Calculated properties

[r²SCAN+D4] DySCl (Pmmn) (remark: 4f moments left out): net magnetization = 0.00 μB per atom
[DFT-r2SCAN] Ba5SrO2(CO4)2 (C2, no. 5): net magnetization = 0.00 μB per atom
[DFT-r2SCAN] BiAl(BO3)2 (C2): net magnetization = 0.00 μB per atom
[DFT-PBE] Li2(N3)Br (Ibam, no. 72): net magnetization = 0.00 μB per atom
[DFT-r2SCAN] ScNi (Pm-3m, no. 221): net magnetization = 0.00 μB per atom
[DFT-r2SCAN] MoAl4 (Im-3m, no. 229): net magnetization = 0.00 μB per atom
[vdW-DF-cx] MoNCl (C2/m): net magnetization = 0.00 μB per atom
[r²SCAN+U+rVV10] Mn2FeCl6 (P42/mnm, no. 136): net magnetization = 0.00 μB per atom
[DFT-r2SCAN] BeGa2O4 (R-3, no. 148): net magnetization = 0.00 μB per atom
[DFT-HSE06] KPbNbTcO6 (F-43m, no. 216): net magnetization = 0.00 μB per atom
[DFT-r2SCAN] Hf4Rh3B3 (Pm-3m, no. 221): net magnetization = 0.00 μB per atom
[r²SCAN+rVV10] Nb5As2I8 (C2/m, no. 12) (remark: the magnetic order is undecided): net magnetization = 0.07 μB per atom
[r²SCAN+rVV10] rhombohedral YOCl: net magnetization = 0.00 μB per atom
[DFT-PBE] Cs3KPd (Pm-3m, no. 221): net magnetization = 0.00 μB per atom
[HSE06+D3] UO2(SO4) (P21/c): net magnetization = 0.00 μB per atom
[DFT-r2SCAN] KZn(SO4)Br (P4/n, no. 85): net magnetization = 0.00 μB per atom
[DFT-r2SCAN] SrCoPH (P4/nmm, no. 129) (remark: the magnetic order is undecided): net magnetization = 0.14 μB per atom
[DFT-r2SCAN] Mn4Co8InGe3 (Pm-3m, no. 221): net magnetization = 1.22 μB per atom
[DFT-r2SCAN] Ba2GaAs2I (P-4m2): net magnetization = 0.00 μB per atom
[DFT-PBE] TaNb4B5 (Cmcm, no. 63): net magnetization = 0.00 μB per atom
[DFT-r2SCAN] K2NiP2 (Cmcm, no. 63): net magnetization = 0.00 μB per atom
[r²SCAN+rVV10] MgCuSb (F-43m, no. 216): net magnetization = 0.00 μB per atom
[r²SCAN+D4] Zr2I3Br3 (P-62m): net magnetization = 0.00 μB per atom
[r²SCAN+U] Ba2NdMoO6 (P-1, no. 2) (remark: 4f moments left out): net magnetization = 0.00 μB per atom